Computed values

Crystal & Symmetry & System & Functional & Electronic heat capacity coefficient γ [mJ/(mol K²)] & measured \\
\hline
NiSe (nickel selenide) & P-3m1, No. 164 & - & PBEsol+DMFT & 5.550 & - \\
Al3 Co3 Cu1 & R3m, No. 160 & -1.5% uniaxial strain along [0001] & PBEsol+DMFT & 57.323 & - \\
Cu4 Ru1 Ti3 & P4/mmm, No. 123 & - & PBEsol+DMFT & 14.992 & - \\
Au4CoGa & Cmmm & - & PBEsol+DMFT & 69.36 & - \\
Fe1 Ge1 Mn1 N1 V1 & Fmmm, No. 69 & - & PBEsol+DMFT & 30.730 & - \\
CoPt2Cu3 & Pmmm & - & PBEsol+DMFT & 51.216 & - \\
Au2 Ga1 Rh1 Sc4 & R-3m, No. 166 & at 6 GPa & PBEsol+DMFT & 11.928 & - \\
Fe1 Os3 Ta12 & I4/mmm, No. 139 & - & PBEsol+DMFT & 25.28 & - \\
C3 Mo2 V2 & R3m, No. 160 & at 4 GPa & PBEsol+DMFT & 11.529 & - \\
Co4 Ru1 W1 & F-43m, No. 216 & - & PBEsol+DMFT & 63.66 & - \\
Al4 Ni1 & I4/m, No. 87 & +1.2% biaxial strain in the (001) plane & PBEsol+DMFT & 5.620 & - \\
Pt4CoNi & P4/mmm & 1 + 1 superlattice & PBEsol+DMFT & 68.46 & - \\
MgCuF6 & C2/m & - & PBEsol+DMFT & 20.216 & - \\
B20 manganese monosilicide (MnSi) & P213, No. 198 & -1% biaxial strain in the (110) plane & PBEsol+DMFT & 10.552 & unstrained MnSi (P213): Sommerfeld coefficient 38 mJ/(mol K²) (early sample of moderate quality, heat capacity) \\
Co5 Fe2 & Immm, No. 71 & - & PBEsol+DMFT & 80.15 & - \\
ZrTi5AlAs2 & Amm2 & - & PBEsol+DMFT & 9.081 & - \\